Simulation summary

When Zr$_{2}$InC MAX phase is calculated with Meep, on r²SCAN, the wire-grid extinction ratio at 365 nm is 24.9 dB and the wire-grid transmittance at 365 nm is 65 %.

We ran r²SCAN+rVV10 on rhombohedral CrGeTe$_{3}$ [R$\bar{3}$] (T = 300 K) and found that its median free path (heat carriers) is 94 nm, its median speed (heat carriers) is 2.0 km/s and its median lifetime (heat carriers) is 45 ps.

We ran DFT (r2SCAN) on rhombohedral SrAgF$_{6}$ [R$\bar{3}$m] and found that its magnon bandwidth is 331 meV.

We ran hybrid DFT (HSE06) on the (101) surface of Be2SnSiP4 [I-4] (ending in P over Be and P, from the bulk band edges) and found that its surface ionization energy is 5.6 eV.

We ran r²SCAN+rVV10 on monoclinic Y$_{2}$OBr$_{3}$ [C2/m] and found that its electrons outside the atoms per formula unit is 0.16.

When cubic YAu$_{2}$Al [Fm$\bar{3}$m] is calculated with hybrid DFT (HSE06) (remark: doubtful), the mean Fermi velocity is 9.718 10⁵ m/s.

We ran r²SCAN+rVV10 with HSE06 band edges on a vacancy on the zirconium sublattice ($\mathrm{V_{Zr}}$) in monoclinic ZrS$_{3}$ [P2$_{1}$/m] (at the defect's most favorable μ limit) (remark: further charges may be stable) and found that its formation energy with Fermi level at valence band top (charge +2) is 2.23 eV, its formation energy with Fermi level at valence band top (charge +1) is 2.18 eV, its formation energy with Fermi level at valence band top (charge 0) is 2.53 eV, its formation energy with Fermi level at valence band top (charge -1) is 3.45 eV and its formation energy with Fermi level at valence band top (charge -2) is 5.42 eV.

We ran DFT (r2SCAN) on the interface between V$_{5}$Si$_{3}$ and Si(110), with F segregation and found that its interface energy is 0.36 J/m².

We ran HSE06 + SOC on electrons in Ag2GeTe3 [Cc] and found that its highest power factor over relaxation time (with a coefficient of at least 100 microvolt per K, 300 K) is 0.95 ×10¹⁰ W/(m K² s) and its highest power factor over relaxation time (with a coefficient of at least 100 microvolt per K, 600 K) is 17 ×10¹⁰ W/(m K² s).

When Sc3Rb2KTe6 [Cm, monoclinic] is calculated with DFT-PBEsol, the transverse speed of sound in a polycrystal is 1.985 km/s and the elastic Debye temperature is 205.8 K.

We ran DFT (r2SCAN) on orthorhombic Ca$_{7}$GeN$_{6}$ [Pbcn] and found that its electron density of states mass is 0.37 m_e, its effective density of conduction states at 300 K is 5.6e+18 per cm³, its distance to the next conduction band is 0.65 eV, its hole mass is 3.8 m_e, its hole density of states mass is 5.5 m_e and its effective density of valence states at 300 K is 3.3e+20 per cm³.

We ran r²SCAN+rVV10 on Ba2AgO2Br [R-3m] and found that its field gradient Vzz (O) is 8.50 ×10²¹ V/m², its field gradient's asymmetry (O) is 0.00, its quadrupole coupling size (O) is 5.26 MHz, its highest NQR line (O) is 1.58 MHz, its field gradient Vzz (Br) is 2.43 ×10²¹ V/m² and its field gradient's asymmetry (Br) is 0.00.